Formula; Space group; Method; Result
yttrium scandium gallium oxide (Y4Sc3GaO12); #2; DFT (PBEsol); "unit cell volume 236.2 Å³; number of formula units Z 1; volume per atom 11.81 Å³"
lanthanum gallium nitride (LaGaN2); #61; r2SCAN meta-GGA; unit cell volume (32 atoms) 498.2 Å³
cesium fluoride (CsF2); #139; DFT (PBEsol); unit cell volume (Z = 2) 122.8 Å³
Ga3PAs2; #20; r2SCAN meta-GGA; unit cell volume (24 atoms) 524.8 Å³
Rh3Co2; Cmmm; PET-OMat-S (machine-learned potential); unit cell volume (10 atoms) 130.0 Å³
PtCoOSe; #160; optB86b-vdW; "unit cell volume (hexagonal axes) 167.0 Å³; number of atoms in the cell 12"
aluminum niobium carbide (Al3NbC4); #65; r2SCAN meta-GGA; unit cell volume (16 atoms) 161.2 Å³
Cd6S5Se; P3m1; MACE-MPA-0 (machine-learned potential); "unit cell volume 323.3 Å³; number of atoms in the cell 12"